{"formula": "Co4Ni", "sg": "I4/m", "xc": "r2SCAN", "average partial charge on cobalt by Bader partitioning [e]": 0.05, "average partial charge on nickel by Bader partitioning [e]": -0.20}